crystal & space group & theory & result \\
\hline
K2HgF4 & Fdd2 & r2SCAN shifted to the HSE06 gap & refractive index at long wavelengths 1.58; electronic permittivity 2.49; refractive index at 589 nm 1.60; birefringence at long wavelengths 0.052; birefringence at 589 nm 0.056; Abbe number 44 \\
K2BiF8 & C2/m & r2SCAN shifted to the HSE06 gap & refractive index at long wavelengths 1.46; electronic permittivity 2.14; refractive index at 589 nm 1.48; birefringence at long wavelengths 0.138; birefringence at 589 nm 0.166; Abbe number 29 \\
MnInF$_3$ & Pm-3m & r2SCAN+U shifted to the HSE06 gap & refractive index at long wavelengths 1.88; electronic permittivity 3.53; refractive index at 589 nm 1.95; Abbe number 18; onset of direct absorption at 1 per μm 4.16 eV; computed onset above band gap 0.21 eV \\
BiPO4 & P21/m & r2SCAN shifted to the HSE06 gap + spin-orbit coupling & refractive index at long wavelengths 1.96; electronic permittivity 3.85; refractive index at 589 nm 2.01; birefringence at long wavelengths 0.092; birefringence at 589 nm 0.098; Abbe number 28 \\
Ge$_2$TeS$_2$ & Cc & r2SCAN+rVV10 shifted to the HSE06 gap & refractive index at long wavelengths 2.60; electronic permittivity 6.73; refractive index at 589 nm 3.04; birefringence at long wavelengths 0.387; birefringence at 589 nm 0.733; onset of direct absorption at 1 per μm 2.26 eV \\
C$_3$H$_8$NaO$_6$P & P2$_1$/c & r2SCAN+rVV10 shifted to the HSE06 gap & refractive index at long wavelengths 1.58; electronic permittivity 2.49; refractive index at 589 nm 1.59; birefringence at long wavelengths 0.047; birefringence at 589 nm 0.048; Abbe number 59 \\
Ag$_5$GaBr$_8$ & I-4m2 & r2SCAN+rVV10 shifted to the HSE06 gap & refractive index at long wavelengths 1.92; electronic permittivity 3.69; refractive index at 589 nm 1.98; birefringence at long wavelengths 0.012; birefringence at 589 nm 0.024; Abbe number 18 \\
Chevrel-phase MgMo3Se4 & P-1 & r2SCAN shifted to the HSE06 gap & refractive index at long wavelengths 3.40; electronic permittivity 11.6; refractive index at 589 nm 4.39; birefringence at long wavelengths 0.133; birefringence at 589 nm 0.641; onset of direct absorption at 1 per μm 2.05 eV \\
Y6AgGe2S14 & P1 & r2SCAN shifted to the HSE06 gap & refractive index at long wavelengths 2.85; electronic permittivity 8.15; refractive index at 589 nm 2.73; birefringence at long wavelengths 0.274; birefringence at 589 nm 0.131; onset of direct absorption at 1 per μm 0.84 eV \\
IrICl$_2$ & P-1 & r2SCAN+rVV10 shifted to the HSE06 gap & refractive index at long wavelengths 2.37; electronic permittivity 5.64; refractive index at 589 nm 2.54; birefringence at long wavelengths 0.310; birefringence at 589 nm 0.392; onset of direct absorption at 1 per μm 2.80 eV \\
weberite-type Ag$_2$MgCrF$_7$ & Imma & r2SCAN+U shifted to the HSE06 gap & refractive index at long wavelengths 1.59; electronic permittivity 2.52; refractive index at 589 nm 1.60; birefringence at long wavelengths 0.007; birefringence at 589 nm 0.009; Abbe number 51 \\
Y$_3$ReO$_8$ & P2$_1$/c & r2SCAN shifted to the HSE06 gap & refractive index at long wavelengths 2.32; electronic permittivity 5.36; refractive index at 589 nm 2.45; birefringence at long wavelengths 0.042; birefringence at 589 nm 0.050; Abbe number 12 \\
KCdP$_3$O$_9$ & P-6c2 & r2SCAN shifted to the HSE06 gap & refractive index at long wavelengths 1.56; electronic permittivity 2.42; refractive index at 589 nm 1.57; birefringence at long wavelengths 0.022; birefringence at 589 nm 0.023; Abbe number 77 \\
Tl2CrZr2Se6 & C2/m & r2SCAN+rVV10 shifted to the HSE06 gap & refractive index at long wavelengths 3.46; electronic permittivity 12.0; refractive index at 589 nm 3.05; birefringence at long wavelengths 0.788; birefringence at 589 nm 0.441; onset of direct absorption at 1 per μm 0.97 eV \\
CsGeF5 & Imma & r2SCAN shifted to the HSE06 gap & refractive index at long wavelengths 1.42; electronic permittivity 2.01; refractive index at 589 nm 1.43; birefringence at long wavelengths 0.005; birefringence at 589 nm 0.005; Abbe number 95 \\
Cs2AgIrF6 & Fm-3m & r2SCAN shifted to the HSE06 gap & refractive index at long wavelengths 1.68; electronic permittivity 2.81; refractive index at 589 nm 1.70; Abbe number 45; onset of direct absorption at 1 per μm 5.38 eV; computed onset above band gap 1.80 eV \\
Sr$_2$BiFeO$_6$ & I4/m & r2SCAN+U shifted to the HSE06 gap & refractive index at long wavelengths 2.29; electronic permittivity 5.22; refractive index at 589 nm 2.50; birefringence at long wavelengths 0.063; birefringence at 589 nm 0.104; onset of direct absorption at 1 per μm 2.56 eV \\
BaGa$_2$SnS$_6$ & C2/c & r2SCAN+rVV10 shifted to the HSE06 gap & refractive index at long wavelengths 2.53; electronic permittivity 6.42; refractive index at 589 nm 2.74; birefringence at long wavelengths 0.063; birefringence at 589 nm 0.139; onset of direct absorption at 1 per μm 1.36 eV \\
TlPbGaF$_6$ & P312 & r2SCAN shifted to the HSE06 gap + spin-orbit coupling & refractive index at long wavelengths 1.64; electronic permittivity 2.68; refractive index at 589 nm 1.67; birefringence at long wavelengths 0.034; birefringence at 589 nm 0.034; Abbe number 32 \\
C$_{12}$H$_{26}$Cl$_4$N$_2$O$_2$Pt & P-1 & r2SCAN+rVV10 shifted to the HSE06 gap & refractive index at long wavelengths 1.70; electronic permittivity 2.87; refractive index at 589 nm 1.73; birefringence at long wavelengths 0.062; birefringence at 589 nm 0.078; Abbe number 27 \\
NaBa$_4$U$_3$O$_{12}$ & Im-3m & r2SCAN+U shifted to the HSE06 gap & refractive index at long wavelengths 1.96; electronic permittivity 3.85; refractive index at 589 nm 2.00; Abbe number 37; onset of direct absorption at 1 per μm 4.66 eV; computed onset above band gap 0.84 eV \\
Cs$_2$CaSnF$_6$ & Fm-3m & r2SCAN shifted to the HSE06 gap & refractive index at long wavelengths 1.63; electronic permittivity 2.65; refractive index at 589 nm 1.65; Abbe number 35; onset of direct absorption at 1 per μm 5.64 eV; computed onset above band gap 0.28 eV \\
Sr3Mn2TaO9 & P-3m1 & r2SCAN+U shifted to the HSE06 gap & refractive index at long wavelengths 2.51; electronic permittivity 6.28; refractive index at 589 nm 2.69; birefringence at long wavelengths 0.632; birefringence at 589 nm 1.105; onset of direct absorption at 1 per μm 1.84 eV \\
Cs$_4$PuS$_4$ & I-42m & r2SCAN+rVV10 shifted to the HSE06 gap & refractive index at long wavelengths 1.97; electronic permittivity 3.89; refractive index at 589 nm 2.18; birefringence at long wavelengths 0.023; birefringence at 589 nm 0.056; onset of direct absorption at 1 per μm 2.38 eV \\